{"compound": "Ca2PdSn6", "space_group": "Amm2", "method": "r2SCAN meta-GGA", "C_abs/V of a small sphere in water (400–700 nm) [μm²/μm³]": 19, "C_abs/V of a small sphere in water (700–1350 nm) [μm²/μm³]": 4.1}
{"compound": "Sc2Zr3NbN6", "space_group": "C2/m, #12", "method": "r2SCAN meta-GGA", "C_abs/V of a small sphere in water (400–700 nm) [μm²/μm³]": 53, "C_abs/V of a small sphere in water (700–1350 nm) [μm²/μm³]": 2.1}
{"compound": "BaCu2Ga2", "space_group": "C2/c, #15", "method": "r2SCAN meta-GGA", "C_abs/V of a small sphere in water (400–700 nm) [μm²/μm³]": 20, "C_abs/V of a small sphere in water (700–1350 nm) [μm²/μm³]": 5.9}
{"compound": "Y4ScS5", "space_group": "I4/mmm, #139", "method": "r2SCAN meta-GGA", "C_abs/V of a small sphere in water (400–700 nm) [μm²/μm³]": 66, "C_abs/V of a small sphere in water (700–1350 nm) [μm²/μm³]": 2.4}
{"compound": "Pd2SnBi", "space_group": "Pbcm", "method": "r2SCAN meta-GGA", "C_abs/V of a small sphere in water (400–700 nm) [μm²/μm³]": 20, "C_abs/V of a small sphere in water (700–1350 nm) [μm²/μm³]": 3.0}
{"compound": "MgTiRh2", "space_group": "Fm-3m, #225", "method": "r2SCAN meta-GGA", "C_abs/V of a small sphere in water (400–700 nm) [μm²/μm³]": 12, "C_abs/V of a small sphere in water (700–1350 nm) [μm²/μm³]": 5.1}
{"compound": "AgNiSe2", "space_group": "R-3m", "method": "r2SCAN meta-GGA", "C_abs/V of a small sphere in water (400–700 nm) [μm²/μm³]": 26, "C_abs/V of a small sphere in water (700–1350 nm) [μm²/μm³]": 7.7}
{"compound": "YAg2SnCl8", "space_group": "P2/m", "method": "r2SCAN+rVV10", "C_abs/V of a small sphere in water (400–700 nm) [μm²/μm³]": 2.2, "C_abs/V of a small sphere in water (700–1350 nm) [μm²/μm³]": 5.5}
{"compound": "ThCd2Pb", "space_group": "P4/mmm, #123", "method": "r2SCAN meta-GGA", "C_abs/V of a small sphere in water (400–700 nm) [μm²/μm³]": 22, "C_abs/V of a small sphere in water (700–1350 nm) [μm²/μm³]": 4.2}
{"compound": "Ba2Au3Sn4Sb", "space_group": "P-4m2, #115", "method": "r2SCAN meta-GGA", "C_abs/V of a small sphere in water (400–700 nm) [μm²/μm³]": 16, "C_abs/V of a small sphere in water (700–1350 nm) [μm²/μm³]": 4.9}
{"compound": "IrPd4In5", "space_group": "P4/mmm, #123", "method": "r2SCAN meta-GGA", "C_abs/V of a small sphere in water (400–700 nm) [μm²/μm³]": 25, "C_abs/V of a small sphere in water (700–1350 nm) [μm²/μm³]": 6.3}
{"compound": "Ba2Zn3Ge", "space_group": "Fmmm", "method": "r2SCAN meta-GGA", "C_abs/V of a small sphere in water (400–700 nm) [μm²/μm³]": 24, "C_abs/V of a small sphere in water (700–1350 nm) [μm²/μm³]": 7.3}
{"compound": "BaCaGa2Al2", "space_group": "P-3m1, #164", "method": "r2SCAN meta-GGA", "C_abs/V of a small sphere in water (400–700 nm) [μm²/μm³]": 16, "C_abs/V of a small sphere in water (700–1350 nm) [μm²/μm³]": 7.9}
{"compound": "Ca2Pd3ZnSn4", "space_group": "P-4m2, #115", "method": "r2SCAN meta-GGA", "C_abs/V of a small sphere in water (400–700 nm) [μm²/μm³]": 28, "C_abs/V of a small sphere in water (700–1350 nm) [μm²/μm³]": 5.5}
{"compound": "tetragonal Nb5Ge3", "method": "r2SCAN meta-GGA", "C_abs/V of a small sphere in water (400–700 nm) [μm²/μm³]": 12, "C_abs/V of a small sphere in water (700–1350 nm) [μm²/μm³]": 4.3}
{"compound": "Ba2Pt9Al16", "space_group": "Immm, #71", "method": "r2SCAN meta-GGA", "C_abs/V of a small sphere in water (400–700 nm) [μm²/μm³]": 22, "C_abs/V of a small sphere in water (700–1350 nm) [μm²/μm³]": 5.0}